Calculations on hexagonal Cd2BeSTe2 (P63mc, No. 186) with r2SCAN meta-GGA (remark: doubtful: two programs disagree under PBEsol) yield a lattice contribution to the c-axis thermal conductivity at 300 K of 2.362 W/mK.

Calculations on Ga3AlAs3Sb (R3m) with r2SCAN meta-GGA (remark: doubtful) yield a lattice contribution to the c-axis thermal conductivity at 300 K of 18.50 W/mK.

Calculations on tetragonal ordered Sr0.5Ca0.5B2C2 (I422, No. 97) with DFT (PBEsol) (remark: doubtful: two programs disagree under PBEsol) yield a lattice contribution to the c-axis thermal conductivity at 300 K of 8.202 W/mK.